orthorhombic Ru2MoNb3 in Cmmm, #65 / r2SCAN / energy above the ground-state hull: 15 meV atom⁻¹ / cohesion energy: 6.53 eV/atom / density of states at the Fermi level: 0.61 per eV per atom / bare linear specific-heat coefficient γ_b: 8.64 mJ/(mol K²) / crystal density: 9.96 g/cm³
trigonal barium disilicide (BaSi2) / PBEsol / softest optical mode frequency at q = 0 (negative if unstable): 145.3 cm⁻¹ / average linear CTE at 300 K: 10.52 ×10⁻⁶ K⁻¹ / basal-plane linear expansion coefficient α_⊥ at 300 K: 12.12 ×10⁻⁶ K⁻¹ / linear thermal expansion coefficient parallel to the c axis at 300 K: 7.314 ×10⁻⁶ K⁻¹ / overall Grueneisen parameter (T = 300 K): 1.144 / C_p at 300 K: 69.72 J/(mol K); vs experiment: BaSi2 (Pnma): linear thermal expansion coefficient 8.2 10⁻⁶/K (293 to 923 K)
cubic ZnPdIrHf in F-43m, #216 / r2SCAN / energy above the ground-state hull: 80 meV atom⁻¹ / cohesion energy: 5.51 eV/atom / density of states at the Fermi level: 0.46 per eV per atom / bare linear specific-heat coefficient γ_b: 4.28 mJ/(mol K²) / crystal density: 14.3 g/cm³ / ΔE_f with SOC: -0.738 eV/atom
tetragonal AlMn5Ta2B2 in P4/mbm, #127 / r2SCAN / energy above the ground-state hull: 84 meV atom⁻¹ / cohesion energy: 5.15 eV/atom / density of states at the Fermi level: 0.37 per eV per atom / bare linear specific-heat coefficient γ_b: 8.8 mJ/(mol K²) / crystal density: 9.78 g/cm³ / ΔE_f with SOC: -0.347 eV/atom